Computed values

r2SCAN+rVV10 predicts that Tl3Mn2HfSe6 in C2/m has a plasma frequency of 1.80 eV, an rms Fermi velocity ⟨v_F²⟩^(1/2) of 3.12 ×10⁵ m/s, a ρλ of 52.8 ×10⁻¹⁶ Ω m², a minimum plasma energy ħω_p of 1.41 eV, a max. plasma freq. of 2.20 eV and a ρ0λ along the best axis of 39.5 ×10⁻¹⁶ Ω m².
r2SCAN+U gives Mg14FeCrO16 in Pmmm, No. 47 a Mg–O nearest-neighbor distance of 2.01 Å, a Cr–O nearest-neighbor distance of 2.07 Å and a Fe–O nearest-neighbor distance of 2.08 Å.
r2SCAN+rVV10 gives Bi(0001) on GaN(10−10) (wurtzite structure) (remark: this method failed its lab check) a work of separation of 0.58 J m-2 and a work of adhesion (limited to the metal's work of cohesion) of 0.58 J m-2.
r2SCAN meta-GGA gives Pd8InTe2 in C2/m, No. 12 a colour parameter L* of 82, an a* coordinate in CIELAB color space of 0.00, a colour coordinate b* of 4 and a CIELAB chroma C* of 4.
r2SCAN meta-GGA gives Mg5Rh6Te in Cmmm a plasma frequency of 4.30 eV, an rms Fermi velocity ⟨v_F²⟩^(1/2) of 6.66 ×10⁵ m/s, a ρλ of 19.1 ×10⁻¹⁶ Ω m², a minimum plasma energy ħω_p of 4.10 eV, a max. plasma freq. of 4.42 eV and a ρ0λ along the best axis of 17.2 ×10⁻¹⁶ Ω m².
r2SCAN+rVV10 gives K2AsP2 in Fmmm, No. 69 a P 3p electron count per atom (filled states) of 3.8 and a DOS-weighted average of E − E_VBM over occupied P 3p states of -3.45 eV.
r2SCAN meta-GGA gives LiYPdGe in F-43m, No. 216 an E above hull of 55 meV atom⁻¹, a cohesive energy Ec of 4.19 eV atom⁻¹ and a D_calc of 6.66 g/cm3.
r2SCAN + SOC gives hole transport in rhombohedral alite (Ca3SiO5) a Seebeck coefficient α for a doping density of 1e+18/cm³ at 300 K of 673 μV/K, a Seebeck coefficient α for a doping density of 1e+19/cm³ at 300 K of 475 μV/K, a Seebeck coefficient α for a doping density of 1e+20/cm³ at 300 K of 281 μV/K and a Seebeck coefficient α for a doping density of 1e+21/cm³ at 300 K of 104 μV/K.
r2SCAN+rVV10 gives glassy Ge19Sb36Te28S17 (remark: a learned potential made the glass; its conductivities tend to be high) a minimum thermal conductivity at 300 K (Cahill-Pohl model) of 0.29 W/m·K, a high-temperature amorphous limit of thermal conductivity (Cahill–Pohl) of 0.30 W/m·K, a longitudinal elastic wave speed of 2.52 km/s and a shear sound velocity of 1.39 km/s.
EAM (force field) predicts that TaMo5 in P-3m1, No. 164 has a lowest q = 0 optical phonon frequency ν_opt (minus sign if imaginary) of 141.8 1/cm.
r2SCAN meta-GGA predicts that Ba2Ir3Sn5 in Ibam has a principal EFG component Vzz at the Ba site of 2.93 ×10²¹ V/m², an electric field gradient asymmetry η at the barium nucleus of 0.31, a magnitude of the Ba quadrupole coupling constant of 16.7 MHz and a highest ν_NQR(Ba) of 8.50 MHz.
r2SCAN+U shifted to the HSE06 gap predicts that Ca4NiCo3Si8O24 in P1, No. 1 has a refractive index n (λ → ∞) of 1.72, an optical permittivity ε_opt of 2.96, an optical constant n at 589 nm of 1.74, a long-wavelength Δn of 0.032, a birefringence (λ = 589 nm) of 0.034 and a V-number of 63.
r2SCAN meta-GGA predicts that TmRuB2 in Pnma, No. 62 has a Re εr at 633 nm wavelength of 8.5 and an imaginary relative permittivity (2nk) at 633 nm of 22.
r2SCAN+rVV10 gives RbEuSiS4 in P212121, No. 19 a saturation magnetisation μ_0M_s of 0.38 T and a spin polarization at the Fermi level of 100 %.
r2SCAN meta-GGA gives NbRuPtZn in I-4m2 a colour parameter L* of 79, an a* coordinate in CIELAB color space of 0.00, a colour coordinate b* of -1 and a CIELAB chroma C* of 1.
r2SCAN+rVV10 predicts that BaAgSb in P63/mmc has a VB1–VB2 splitting of 0.00 eV.
r2SCAN+rVV10 and r2SCAN predicts that Ag2CdSiTe2Se2 in C2 has a stiffness coefficient c46 of -0.8 GPa.
HSE06 hybrid DFT predicts that BaLaGa4 in P6/mmm, No. 191 has a C33 of 90.44 GPa, a C44 of 34.71 GPa, a ν_VRH of 0.187, a longitudinal sound speed in the polycrystalline material of 4.366 km/s, a transverse elastic wave velocity in the polycrystal of 2.709 km/s and a Debye temperature (elastic) of 298.4 K.
r2SCAN meta-GGA predicts that La2Cu3Si5 in Ibam, No. 72 has a Re εr at 633 nm wavelength of -0.54 and an imaginary relative permittivity (2nk) at 633 nm of 24.
r2SCAN meta-GGA predicts that Zr3RhAu2Zn3 in P-62m, No. 189 has a B0 of 140 GPa.
r2SCAN+rVV10 with HSE06 band edges predicts that a lithium substitutional on magnesium in MgZnSe2 in P-4m2, No. 115 has an unpaired electron count at charge +1 of 0.00, an unpaired electron count at charge 0 of 1 and an unpaired electron count at charge -1 of 0.00.
r2SCAN meta-GGA predicts that TiTaN2 in Cm has a mean atomic volume of 10.8 Å3/atom.
r2SCAN meta-GGA gives SrRh2InSn in P4/nmm, No. 129 (remark: metallic, and in good metals electrons carry most of the heat) a Pugh ratio (K/G) of 3.25, a P-wave velocity VP of 4.14 km/s, a shear wave velocity of 1.94 km/s, a vm of 2.18 km/s, a TD of 231 K and a minimal lattice thermal conductivity (k_min) of 0.56 W/m·K.
r2SCAN meta-GGA gives Sc5Mg2 in I4/mmm (remark: metallic, and in good metals electrons carry most of the heat) a Pugh ratio (K/G) of 1.47, a P-wave velocity VP of 6.06 km/s, a shear wave velocity of 3.62 km/s, a vm of 4.01 km/s, a TD of 411 K and a minimal lattice thermal conductivity (k_min) of 0.88 W/m·K.
HSE06+D3(BJ) predicts that 1T-HfS2 in P-3m1, No. 164 has a calculated Eg^dir of 2.769 eV.
r2SCAN+rVV10 gives NaGaBr4 in Pnma, No. 62 a stiffness coefficient c11 of 23.6 GPa, a stiffness coefficient c12 of 7.0 GPa, a stiffness coefficient c13 of 9.2 GPa, a stiffness coefficient c22 of 25.7 GPa, a stiffness coefficient c23 of 5.9 GPa and a stiffness coefficient c33 of 17.8 GPa.
r2SCAN meta-GGA predicts that BaIrSn2 in Cmcm has a plasma frequency of 3.94 eV, an rms Fermi velocity ⟨v_F²⟩^(1/2) of 6.12 ×10⁵ m/s, a ρλ of 20.0 ×10⁻¹⁶ Ω m², a minimum plasma energy ħω_p of 2.82 eV, a max. plasma freq. of 4.64 eV and a ρ0λ along the best axis of 14.8 ×10⁻¹⁶ Ω m².
r2SCAN meta-GGA predicts that CuRh2O4 in I41/amd, No. 141 has a stiffness coefficient c11 of 312 GPa, a stiffness coefficient c12 of 168 GPa, a stiffness coefficient c13 of 144 GPa, a stiffness coefficient c33 of 166 GPa, a stiffness coefficient c44 of 40.4 GPa and a stiffness coefficient c66 of 57.5 GPa.
r2SCAN+rVV10 with dielectric-dependent hybrid r2SCAN band edges gives the cubic ZnSe(110)/tetragonal AlInAs2(112) [zincblende (110)] heterojunction, fit 2 (remark: not checked against measurements) a valence-band edge of ZnSe above that of AlInAs2 of -0.93 eV and a conduction-band edge of ZnSe above that of AlInAs2 of 0.22 eV.
r2SCAN+rVV10 predicts that LiAgCaBr4 in Imma, No. 74 has a VB1–VB2 splitting of 0.02 eV.
r2SCAN meta-GGA predicts that an iridium substitutional on antimony (3-fold site) in Sb4Te3 in R-3m, No. 166 (1 in 16) has a substitution energy E_sub of 0.89 eV.
r2SCAN+rVV10 with HSE06 band edges gives the Sn(100)–AlN(10−10) interface an n-type Schottky barrier of 2.58 eV.